At the r2SCAN level, a-Hf0.87Y0.13O1.94 (remark: a learned potential made the glass) shows a DC dielectric constant of 19.833.